Simulation summary

## ScBiAg<sub>2</sub>S<sub>4</sub> [#10]
r²SCAN with spin–orbit coupling results
remark: The undoped crystal's own electrons and holes change the coefficient by 10 μV/K or more up to 10¹⁸ per cm³ at 900 K, and the second set's often at heavier doping and lower temperature too. Those values hang on the gap, and on giving electrons and holes the same relaxation time. r2SCAN usually makes a gap too narrow. HSE06 gives these bands a gap of 1.15 eV
intrinsic charge-carrier density (n<sub>i</sub>, 600 K): 1.1e+16 per cm³
intrinsic charge-carrier density (n<sub>i</sub>, 900 K): 5e+17 per cm³